First-principles data

BiAlF6 [R-3] by r²SCAN+rVV10 → net moment per formula unit 0.00 μB
Cl2 H1 K1 V1 [Cmcm] by r²SCAN+rVV10 → net moment per formula unit 0.00 μB
H7 Mg2 Mn1 [Pmn21] by r²SCAN → net moment per formula unit 0.00 μB
Cu1 O2 Pb1 Tl1 [P21/m] by r²SCAN+rVV10 → net moment per formula unit 0.00 μB
As2 Cu1 Lu1 Mg1 [P3m1] by r²SCAN+rVV10 → net moment per formula unit 0.00 μB
Ba1 Mo1 Ni1 O6 Sr1 [F-43m] by PBEsol+U (remark: other calculations of this phase find no net moment) → net moment per formula unit 2.0 μB
B6 Cr1 V2 [P6/mmm] by MS-PBEl → net moment per formula unit 1.13 μB
Cu1 Nd2 Zn1 [Pm-3m] by r²SCAN (remark: 4f moments left out; the magnetic order is undecided) → net moment per formula unit 0.34 μB